DFT results

1. alpha-TiCl3 (space group #148): r2SCAN+rVV10 (remark: the magnetic order is undecided) net magnetic moment 1.0 μB/formula unit